DFT results

Crystal & Space group & System & Theory & Remark & Surface energy γ [J m-2] \\
\hline
(211)-oriented tetragonal CoNbO$_{4}$ surface & I4$_{1}$md, no. 109 & without spin polarization & DFT-r2SCAN & may be polar & 1.57 \\
(130)-oriented monoclinic TaMo$_{7}$N$_{12}$ surface & Cm, no. 8 & - & DFT-r2SCAN & - & 2.17 \\
(100)-oriented orthorhombic BaAg$_{2}$GeTe$_{4}$ surface & I222, no. 23 & - & r2SCAN+rVV10 & - & 0.35 \\
Zr6CN3 & R3 & (10-17) surface & r2SCAN+rVV10 & - & 2.52 \\